DFT results

formula & symmetry & theory & unscreened plasma frequency [eV] & rms electron group velocity at E_F [×10⁵ m/s] & resistivity–mean free path product (ρλ) [×10⁻¹⁶ Ω m²] & lowest Drude plasma frequency [eV] & largest principal value of ω_p [eV] & electrical resistivity times electron mean free path (ρ·λ) for transport along the best axis [×10⁻¹⁶ Ω m²] \\
\hline
Cr₅Mn₃O₁₆ & No. 8 & r2SCAN+U & 0.77 & 0.89 & 87.2 & 0.36 & 1.01 & 60.9 \\
Ag₅Ga₃ & No. 115 & DFT-r2SCAN & 6.26 & 9.16 & 12.7 & 4.63 & 6.94 & 10.8 \\
AuCr₄V₅ & No. 123 & DFT-r2SCAN & 3.68 & 2.91 & 12.3 & 3.03 & 3.96 & 10.8 \\
AlAu₄Ga₃La₂ & No. 115 & DFT-r2SCAN & 4.90 & 6.06 & 13.3 & 4.05 & 5.28 & 11.6 \\
AuGa₂LaNi & No. 129 & DFT-r2SCAN & 4.36 & 4.90 & 13.2 & 2.77 & 4.97 & 10.2 \\
Eu₃Ga₂ & No. 15 & DFT-r2SCAN & 1.35 & 1.54 & 44.5 & 1.23 & 1.56 & 33.6 \\
Ba2GeSi & P21/m & DFT-r2SCAN & 1.68 & 3.79 & 76.6 & 0.99 & 2.36 & 44.3 \\
Y4Zn5Si6 & Cmc21 & DFT-r2SCAN & 1.29 & 3.75 & 122 & 0.90 & 1.53 & 90.3 \\